Task: estimate the HSE06 result for LiCu$_{2}$TaSe$_{4}$ in P$\bar{4}$2m, tetragonal.
Answer: theoretical widest gap near the Fermi level 2.412 eV and theoretical gap between filled and empty levels 2.412 eV

Q: What does BEEF-vdW give for K substituting for Rb in RbUO3 in Pm-3m (1 in 7)?
A: The theoretical widest gap near the Fermi level is 1.716 eV and the theoretical gap between filled and empty levels is 0.741 eV.

Experiment gives undoped CuInSe2 (I-42d) a band gap of 1.06 eV.
Task: estimate the HSE06 result for In-site Sb in chalcopyrite CuInSe$_{2}$ (1-in-8 replacement).
Answer: theoretical widest gap near the Fermi level 0.445 eV and theoretical gap between filled and empty levels 0.445 eV

Task: estimate the GFN1-xTB (tight binding) result for AlB$_{3}$P$_{3}$As in Pm, monoclinic.
Answer: theoretical widest gap near the Fermi level 0.459 eV and theoretical gap between filled and empty levels 0.459 eV